Simulation summary

Calculations on Gd5N in C2/m with r2SCAN+rVV10 yield a net magnetic moment of 0.00 μB/formula unit.
Calculations on NaLiSiS3 in Cc with r2SCAN yield a net magnetic moment of 0.00 μB/formula unit.
Calculations on MnFeNi6 in Cmmm with PBEsol (remark: another spin order may be lower) yield a net magnetic moment of 9.70 μB/formula unit.
With r2SCAN, we obtain for ilmenite-type manganese metastannate (remark: not the ground state) a net magnetic moment of 5.0 μB/formula unit.